First-principles data

We ran r²SCAN+D3(BJ) on ClISc in P1 ((001)-plane biaxial strain: -0.75%) and found that its longest Cl bond length in the first coordination shell is 2.777 angstrom and its out-of-plane strain ε_⊥ for the (001) orientation is 0.452 %.